Within r2SCAN+D3(BJ)-ATM, Be3CdZn3Te7 (space group R3m) is found to have a unit cell volume (hexagonal axes) of 1114 Å³ and a number of formula units Z of 3.
LiGdHfO4 (space group I-4m2) was studied in r2SCAN, where its unit cell volume equals 190.5 Å³ and its number of formula units Z equals 2.
Cs2BaNpF8 (space group I-4m2) was studied in r2SCAN, where its unit cell volume equals 486.7 Å³ and its number of formula units Z equals 2.
RbNa2Al4Ti6N13 (space group P-3m1) was studied in r2SCAN+rVV10, where its unit cell volume equals 284.4 Å³ and its number of atoms in the cell equals 26.
natrotantite (Na2Ta4O11) was studied in r2SCAN+U, where its unit cell volume (hexagonal axes) equals 1226 Å³ and its number of atoms in the cell equals 102.
Ga4AlBN6 (space group P3m1) was studied in r2SCAN, where its unit cell volume (12 atoms) equals 124.1 Å³ and its volume per atom equals 10.34 Å³.
(SOCl2)(POCl3) (space group P2_1) was studied in r2SCAN+D4, where its unit cell volume equals 454.5 Å³, its number of atoms in the cell equals 18 and its volume per atom equals 25.25 Å³.
W2SeTe3 (space group P3m1) was studied in rev-vdW-DF2, where its unit cell volume equals 144.9 Å³, its number of atoms in the cell equals 6 and its volume per atom equals 24.16 Å³.
Within LC-ωPBE, Ti2N2S (space group I4/mmm) is found to have a unit cell volume (10 atoms) of 160.7 Å³.
Ca2NiP (space group Amm2) was studied in PBEsol, where its unit cell volume equals 168.4 Å³, its number of atoms in the cell equals 8 and its volume per atom equals 21.05 Å³.
Mo2NP (space group P-6m2) was studied in LDA, where its unit cell volume equals 47.01 Å³ and its number of formula units Z equals 1.
chalcopyrite BeGeN2 was studied in PBEsol, where its unit cell volume equals 147.1 Å³ and its number of formula units Z equals 4.